Computed values

Task: estimate the r²SCAN result for Mg2AgZn6 (space group C2/m).
Answer: modulus of rigidity (G) 27.3 GPa, Young modulus 73.0 GPa, transverse contraction ratio 0.34, calculated density 6.24 g/cc, bulk modulus under hydrostatic loading 71.9 GPa and universal anisotropy factor A_U 3.0

Measurements on MnV2O6 (C2/m) find a formation enthalpy of -477.9 kcal/mol (298 K, calorimetry).
Q: What does r²SCAN+U give for monoclinic MnV₂O₆?
A: The E_f is -2.33 eV/atom.

Task: estimate the r²SCAN result for Ba2In2Ge2As (space group C2/m).
Answer: EFG V_zz (Ba) 5.49 ×10²¹ V/m², Ba-site field-gradient asymmetry parameter 0.45, Ba quadrupolar coupling constant C_Q (absolute value) 31.3 MHz, highest Ba NQR frequency 16.2 MHz, EFG V_zz (In) -10.0 ×10²¹ V/m² and In-site field-gradient asymmetry parameter 0.10

Task: estimate the r²SCAN result for LaMg₅Ni (space group #63).
Answer: volume-normalised absorption cross-section of a small spherical particle in water over 400–700 nm 16 μm²/μm³ and volume-normalised absorption cross-section of a small spherical particle in water over 700–1350 nm 3.7 μm²/μm³

Task: estimate the r²SCAN with HSE06 band edges result for the Be vacancy (VBe) in ZnBeSi₂N₄ (space group #82) (optimal growth conditions for forming the defect).
Answer: energy of defect formation with the Fermi level at the gap centre 3.70 eV

Task: estimate the r²SCAN result for Hf₄Fe₄Si₇ (space group #139).
Answer: absolute local spin moment on Fe including SOC 1.64 Bohr magnetons

Task: estimate the r²SCAN result for TiMoGe₄ (space group #12) (in the VMoGe₄ lattice).
Answer: average distance from each atom to its closest neighbor 2.673 Å and ⟨d_NN⟩ (Ti site, 10-fold coordination) 2.706 Å

Q: What does r²SCAN+SOC give for defect chalcopyrite HgGa₂Te₄ (remark: The undoped crystal's own electrons and holes change the coefficient by 10 μV/K or more up to 10¹⁸ per cm³ at 900 K, and the second set's often at heavier doping and lower temperature too. Those values hang on the gap, and on giving electrons and holes the same relaxation time. r2SCAN usually makes a gap too narrow. HSE06 gives these bands a gap of 1.25 eV)?
A: The S (undoped, 600 K) is -396 μV K⁻¹ and the S (undoped, 900 K) is -296 μV K⁻¹.